First-principles data

| Compound | Space group | System | Functional | Remark | Result |
|---|---|---|---|---|---|
| La₆Si₂BiTe₃ | C2/m | - | r2SCAN+rVV10 | - | electric field gradient (EFG) Vzz at silicon nuclei 0.40 ×10²¹ V/m²; electric field gradient asymmetry η at the silicon nucleus 0.40; electric field gradient (EFG) Vzz at bismuth nuclei 5.71 ×10²¹ V/m²; electric field gradient asymmetry η at the bismuth nucleus 0.23; abs(CQ) for Bi 58.2 MHz; highest zero-field quadrupole resonance frequency of the Bi nuclei 9.67 MHz |
| 2H-WSe2 | P63/mmc | interstitial Ni | HSE06 | further charges may be stable | spectral width of the emission at room temperature (e⁻ capture, initial q = +1) 0.22 eV |
| Y₄C₇ | P2₁/c | - | r²SCAN | - | one-dimensional r.m.s. amplitude of vibration of yttrium atoms at 0 K 0.037 angstrom; one-dimensional r.m.s. amplitude of vibration of carbon atoms at 0 K 0.059 angstrom |
| MgZr₂Ge₂ | P4/mbm | - | r²SCAN | - | electric field gradient (EFG) Vzz at magnesium nuclei -0.13 ×10²¹ V/m²; electric field gradient asymmetry η at the magnesium nucleus 0.00; abs(CQ) for Mg 0.624 MHz; highest zero-field quadrupole resonance frequency of the Mg nuclei 0.187 MHz; electric field gradient (EFG) Vzz at zirconium nuclei 7.10 ×10²¹ V/m²; electric field gradient asymmetry η at the zirconium nucleus 0.81 |
| ZrTi₂TaN₄ | P2/m | - | r²SCAN | - | electron occupation of the 4d subshell per zirconium atom 2.5; occupied Zr 4d band center relative to the Fermi level -4.66 eV; electron occupation of the 3d subshell per titanium atom 2.5; occupied Ti 3d band center relative to the Fermi level -3.87 eV; electron occupation of the 5d subshell per tantalum atom 3.2; occupied Ta 5d band center relative to the Fermi level -4.66 eV |
| UV3O10 | P-1 | - | r2SCAN+U | - | bulk elastic modulus 114 GPa |
| schreibersite (Fe₃P) | - | - | r²SCAN | - | electric field gradient (EFG) Vzz at phosphorus nuclei 2.30 ×10²¹ V/m²; electric field gradient asymmetry η at the phosphorus nucleus 0.42 |
| CaIn2SnO6 | R3 | at 300 K | r²SCAN | - | frequency ω at which the normalized cumulative κL reaches 50% 60 cm^-1; frequency ω at which the normalized cumulative κL reaches 90% 138 cm^-1 |
| Ti₁₂AuIn₃ | P4/mmm | - | r²SCAN | - | plasma frequency 2.15 eV; r.m.s. Fermi speed 2.43 ×10⁵ m/s; resistivity–mean free path product (ρλ) 28.2 ×10⁻¹⁶ Ω m²; lowest Drude plasma frequency 1.65 eV; ħω_p (max) 2.37 eV; ρλ product along the best axis 22.9 ×10⁻¹⁶ Ω m² |
| MoMn₄SiC | Cmc2₁ | - | r²SCAN | - | site-projected magnetic moment of Mo -0.42 Bohr magnetons |
| InSiS₃ | C2/m | - | r2SCAN+rVV10 | - | elastic modulus c46 -2.8 GPa |
| ZrZn₄ | Imma | - | r²SCAN | - | Fermi-level density of states 0.40 per eV per atom |